Computed values

At the r2SCAN+rVV10 level, Rb2EuMgSb2 [P-4m2, #115] shows a total magnetic moment per formula unit of 0.00 μB.

At the r2SCAN+rVV10 level, LiIn2SbO6 [Pmn2_1, #31] shows a total spin moment per formula unit of 0.00 μB.

According to PBE0, CsMgF3 [Pm-3m] has a total spin moment of 0.00 μB/formula unit.

According to r²SCAN, cubic perovskite BaMoO3 has a magnetic moment of 0.00 μB/formula unit.

At the r2SCAN+U level, K3CaNp2O9 [P3m1, #156] shows a total spin moment of 1.00 μB/formula unit.

According to r²SCAN, Li2Ba3CaSi2N6 [Cc] has a total moment μ_tot of 0.00 μB per formula unit.

At the rVV10 level, Ge2Te [Cmcm, #63] shows a magnetic moment per formula unit of 0.00 μB.

According to r²SCAN, pyrochlore Mn2Sb2O7 has a net magnetic moment of 0.00 μB/formula unit.

At the r²SCAN level, Mn3Pd5CuPb [Pmm2, #25] shows a total magnetic moment of 0.00 μB per formula unit.

According to r²SCAN, angelellite (Fe4O3(AsO4)2) has a total magnetic moment of 0.00 μB per formula unit.

According to r²SCAN, BaMg4Si2 [P42/mnm] has a total magnetic moment of 0.00 μB per formula unit.

According to r2SCAN+rVV10, SrLaBi [I4/mmm, #139] has a magnetic moment per formula unit of 0.65 μB.

According to r2SCAN0, Gd(NO3)(OH)2 [P2_1, #4] (remark: in its own antiferromagnetic order) has a net magnetic moment of 0.00 μB/formula unit.

At the r²SCAN level, Hf8Ge15RuO48 [P1, #1] shows a magnetic moment of 0.00 μB/formula unit.

According to r²SCAN, SrMnPtAs2 [F222, #22] has a magnetic moment of 0.00 μB/formula unit.

According to rVV10, Sc6Co4NiPd [I4/mmm, #139] (remark: another spin order may be lower) has a M_tot per f.u. of 1.80 μB.

At the r2SCAN+rVV10 level, Bi2ZnZrO6 [P2_1/c, #14] shows a total magnetic moment of 0.00 μB per formula unit.

At the r2SCAN+D4 level, TiO(SeO3) [Pnma, #62] shows a net moment of 0.00 μB/formula unit.

According to revPBE, Ba3Mn2O8 [R-3m] (remark: other calculations of this phase find no net moment) has a total moment μ_tot of 4.00 μB per formula unit.

According to DFT-LDA, LiCrS2 [C2/m, #12] has a magnetic moment per formula unit of 0.00 μB.

At the r²SCAN level, SrZnIn [P-6m2, #187] shows a total spin moment of 0.00 μB per formula unit.

At the GGA-PBEsol level, MnNi2Si [Fm-3m, #225] shows a magnetic moment of 3.79 μB per formula unit.

At the GGA-PBEsol level, Cs2IrCl4I2 [I4/mmm, #139] shows a total spin moment of 0.32 μB/formula unit.

According to GGA-PBEsol, Cs2KCrF6 [Fm-3m] has a net magnetic moment of 3.0 μB per formula unit.